Compound & Symmetry & Method & Result \\
\hline
h-magnesium monoxide & - & LDA & volume of the unit cell (Z = 2) 42.78 Å³ \\
NaSe & C2/m & HSE06 & volume of the unit cell (8 atoms) 197.1 Å³; volume per atom 24.64 Å³ \\
IrLi2I6 & P-31m & SCAN+rVV10 & volume of the unit cell 279.8 Å³; number of atoms in the cell 9 \\
Sc3In5O12 & Ia-3d & r2SCAN & volume of the unit cell (160 atoms) 2035 Å³; volume per atom 12.72 Å³ \\